Hf₂MnCo₂Al₅ (No. 127) was studied in r2SCAN meta-GGA, where its states at the Fermi level equals 0.44 per eV per atom.
FePt₆Au (No. 139) was studied in PBEsol+DMFT, where its largest lasting moment of a d shell in the paramagnet equals 3.000 μB and its largest instantaneous moment of a d shell equals 3.126 μB.
Within r2SCAN meta-GGA, the (101) face of AgPtGaO₄ (No. 74) (outermost layer half a layer of Ga, subsurface Ag) is found to have a surface energy of 1.4 J/m².
Within r2SCAN meta-GGA, the point defect S_Sb (next to 2 B) in In₂BSb₃ (No. 119) (on 1 of 15 sublattice sites) is found to have a lattice constant c of 18.75 Å and a change in volume per atom of -0.077 %.
Ba₂IrH₅ (No. 107) was studied in HSE12s, where its calculated smallest direct gap equals 0.684 eV.
K₃LiHg₂F₉ (No. 164) was studied in r2SCAN meta-GGA, where its resistivity times mean free path along worst axis equals 276 ×10⁻¹⁶ Ω m² and its spin polarisation of current equals -100 %.
Within r2SCAN meta-GGA, TaIrZn (No. 189) is found to have a resistivity times mean free path along worst axis of 20.3 ×10⁻¹⁶ Ω m².
Within r2SCAN meta-GGA, W₃Pb (No. 223) is found to have a magnetic moment of 0.0 μB per atom.
Within r2SCAN meta-GGA, In₂Y₆Ga₃Si (No. 107) is found to have a lowest optical phonon at the zone centre (negative if imaginary) of 59.59 cm⁻¹.
Within r2SCAN meta-GGA, the (121) face of FePt₄ (No. 87) is found to have a surface energy of 1.6 J/m².
Ni₃Ga₂Al (No. 164) was studied in SevenNet-0 (machine-learned potential), where its formation energy equals -0.5 eV per atom.
Hf₆MoCo₅ (No. 71) (at the lattice parameters of Ti₆MoCo₅) was studied in r2SCAN meta-GGA, where its mean distance to the nearest neighbour equals 2.580 Å and its mean distance from the Hf site to its 14 nearest neighbours equals 2.784 Å.
Within r2SCAN with the coupling to phonons, Zr₂Nb₄In (No. 129) is found to have a Sommerfeld coefficient γ in r2SCAN of 38.41 mJ/(mol K²).
Gold-197 Mössbauer spectra of DyCu₄Au (No. 216) was studied in r2SCAN meta-GGA, where its quadrupole splitting (Au) equals 0.00 mm/s.
Al₃B₂NAs₄ (No. 160) was studied in MACE-MPA-0 (machine-learned potential), where its lowest optical phonon at the zone centre (negative if imaginary) equals 47.85 cm⁻¹.
Within HSE06 hybrid DFT, YTaN₂ (No. 62) is found to have a calculated band gap of 0.0 eV.